First-principles data

crystal  space group  functional  volume of the unit cell (12 atoms) [Å³]
Sc$_2$InN$_3$  P2$_1$/m  PBEsol  139.9